First-principles data

Within r2SCAN+U, monoclinic CoK2Cl4F2 [C2/m] is found to have a conventional cell volume of 403.0 Å³ and a number of formula units Z of 2.

Within r2SCAN+rVV10, AgPbSbS3 [P21/c] is found to have a conventional cell volume (Z = 4) of 573.8 Å³.

Within r2SCAN, tetragonal ordered Sn0.25Ge0.5Si0.25 [I-42d] is found to have a conventional cell volume (16 atoms) of 394.4 Å³.

Within MACE-MPA-0+D3(BJ) (machine-learned potential), tetragonal TaSrNO2 [I4cm] is found to have a conventional cell volume of 265.2 Å³, a number of atoms in the cell of 20 and a volume per atom of 13.26 Å³.

Within PBEsol, monoclinic Bi2SO6 [C2/c] is found to have a conventional cell volume (36 atoms) of 466.4 Å³.

Within BLYP, tetragonal NiIrMo2 [P4/mmm] is found to have a conventional cell volume (Z = 1) of 58.89 Å³ and a volume per atom of 14.72 Å³.

orthorhombic GaAu2 [Cmc21] was studied in PBEsol, where its conventional cell volume (Z = 8) equals 402.2 Å³.

rhombohedral CdCl2 (cadmium(II) chloride) [R-3m] was studied in PET-MAD-S 1.6+D3(BJ) (machine-learned potential), where its conventional cell volume (hexagonal axes, 9 atoms) equals 222.3 Å³ and its volume per atom equals 24.70 Å³.